Simulation summary

Formula, Space group, Functional, Result
tetragonal Ba2Pt3AuSb4, "P-4m2, tetragonal", r²SCAN+rVV10, energy above the convex hull 18 meV/atom; cohesive energy E_c 4.63 eV/atom; N(E_F) 0.49 per eV per atom; γ_band 11.4 mJ/(mol K²); density ρ 10.5 g/cm³; heat of formation with spin-orbit effects included -0.827 eV/atom
hexagonal BaRh2In9, "P6/mmm, hexagonal", r2SCAN meta-GGA, energy above the convex hull 1 meV/atom; cohesive energy E_c 3.33 eV/atom; N(E_F) 0.17 per eV per atom; γ_band 4.8 mJ/(mol K²); density ρ 7.73 g/cm³
orthorhombic Sr3Rh6Bi5, "Pmmn, orthorhombic", r2SCAN meta-GGA, energy above the convex hull 25 meV/atom; cohesive energy E_c 4.00 eV/atom; N(E_F) 0.63 per eV per atom; γ_band 20.9 mJ/(mol K²); density ρ 9.70 g/cm³; heat of formation with spin-orbit effects included -0.425 eV/atom
monoclinic Pt3Te2, "C2/c, monoclinic", r2SCAN meta-GGA, energy above the convex hull 106 meV/atom; cohesive energy E_c 4.52 eV/atom; N(E_F) 0.40 per eV per atom; γ_band 4.70 mJ/(mol K²); density ρ 13.92 g/cm³; heat of formation with spin-orbit effects included -0.150 eV/atom
La2Pd4SnGe3, P-4m2, r2SCAN meta-GGA, energy above the convex hull 15 meV/atom; cohesive energy E_c 4.78 eV/atom; N(E_F) 0.60 per eV per atom; γ_band 14.1 mJ/(mol K²); density ρ 8.52 g/cm³; heat of formation with spin-orbit effects included -0.863 eV/atom
cubic MgIrPdAl, "F-43m, cubic", r2SCAN meta-GGA, energy above the convex hull 87 meV/atom; cohesive energy E_c 4.92 eV/atom; N(E_F) 0.33 per eV per atom; γ_band 3.12 mJ/(mol K²); density ρ 10.18 g/cm³; heat of formation with spin-orbit effects included -0.773 eV/atom
CoPt3, P63/mmc, r2SCAN meta-GGA, energy above the convex hull 83 meV/atom; cohesive energy E_c 5.49 eV/atom; N(E_F) 1.13 per eV per atom; γ_band 10.68 mJ/(mol K²); density ρ 18.4 g/cm³; heat of formation with spin-orbit effects included -0.039 eV/atom
Nb4VRu, P4/mmm, r2SCAN meta-GGA, energy above the convex hull 68 meV/atom; cohesive energy E_c 6.25 eV/atom; N(E_F) 0.83 per eV per atom; γ_band 11.76 mJ/(mol K²); density ρ 8.79 g/cm³
Ba2AuSn2, C2/m, r2SCAN meta-GGA, energy above the convex hull 36 meV/atom; cohesive energy E_c 3.59 eV/atom; N(E_F) 0.65 per eV per atom; γ_band 7.70 mJ/(mol K²); density ρ 6.76 g/cm³; heat of formation with spin-orbit effects included -0.792 eV/atom
tetragonal Ti8PtAg3, "P4/mmm, tetragonal", r2SCAN meta-GGA, energy above the convex hull 56 meV/atom; cohesive energy E_c 4.52 eV/atom; N(E_F) 0.52 per eV per atom; γ_band 14.6 mJ/(mol K²); density ρ 7.40 g/cm³; heat of formation with spin-orbit effects included -0.206 eV/atom
orthorhombic BaCr2S3, "Cmcm, orthorhombic", r2SCAN meta-GGA, energy above the convex hull 153 meV/atom; cohesive energy E_c 4.25 eV/atom; N(E_F) 0.21 per eV per atom; γ_band 3.00 mJ/(mol K²); density ρ 4.12 g/cm³
MnCo5Pt6, P2/m, r2SCAN meta-GGA, energy above the convex hull 32 meV/atom; cohesive energy E_c 5.30 eV/atom; N(E_F) 0.61 per eV per atom; γ_band 17.3 mJ/(mol K²); density ρ 15.38 g/cm³; heat of formation with spin-orbit effects included -0.211 eV/atom